DFT results

Within DFT-PBEsol, NbIrAgAl (P4₂/mmc) (using the NbIrCuAl cell parameters) is found to have a reflectance at 589 nm of 51.25 %, a refractive index at 589 nm of 3.359, an extinction coefficient at 589 nm of 2.926, a refractive index at 193 nm of 1.931 and an extinction coefficient at 193 nm of 2.402.
HgIn₄Te₃ (Pmn2₁) was studied in r²SCAN+rVV10, where its formation energy equals -0.22 eV/atom.
Within SCAN+rVV10, Sc₂S₂Se (Immm) is found to have a hole mass (harmonic mean over directions) of 0.349 m_e.
Within DFT-r2SCAN, TiRh₂Au (P4/mmm) is found to have a states at Fermi level with spin-orbit coupling of 0.70 per eV per atom.
Within DFT-r2SCAN, Ba₆Sr₂RhPt (Fm3̄m) is found to have an interband ε2 (3 eV) of 5.7 and an interband ε2 (5 eV) of 1.9.
Within r²SCAN+rVV10, the AgCdVO₄ (101) surface (Pnma) is found to have a surface energy of 0.90 J/m2.
CdZnSSe (Pmn21) was studied in DFT-PBEsol, where its volume equals 23.4 Å³/atom.
RbInTe₂ (I4/mcm) was studied in r²SCAN+rVV10, where its electron density of states mass equals 0.31 m_e, its effective density of conduction states at 300 K equals 4.4e+18 per cm³, its distance to the next conduction band equals 1.80 eV, its hole mass equals 0.84 m_e, its hole density of states mass equals 2.5 m_e and its effective density of valence states at 300 K equals 9.7e+19 per cm³.
The (10-12) surface of Ba2CaTe3 (P-3m1) (ending in Ba2CaTe3 over Ba2CaTe3) was studied in r²SCAN+rVV10, where its tensile surface stress averaged over directions equals 0.6 N/m.
TlBS₃ (P2₁/c) was studied in DFT-r2SCAN, where its isochoric specific heat at 298 K equals 0.325 J/(g K).
Within DFT-r2SCAN, Zr₂Pd₉Zn (P4/mmm) is found to have a formation energy of -0.70 eV/atom.
Within DFT-r2SCAN, ZrNiZn₅ (P4/mmm) is found to have a computed band gap of 0.00 eV.
ErS₂ (P4/nmm) was studied in DFT-r2SCAN, where its bulk modulus equals 102 GPa.
Within DFT-r2SCAN, SbP₃O₉ (Cc) is found to have a bulk modulus of 44 GPa.
Within DFT-r2SCAN, Ca4SeS3 (P2/c) is found to have a distance to the next valence band of 0.00 eV.
Ti₁₅.₁Si₁₀Nb₇.₁O₆₇.₈ glass was studied in r²SCAN+rVV10 (remark: a learned potential made the glass), where its mean Born charge (Nb) equals 5.73 e, its mean Born charge (O) equals -2.27 e, its mean Born charge (Si) equals 4.01 e and its mean Born charge (Ti) equals 4.84 e.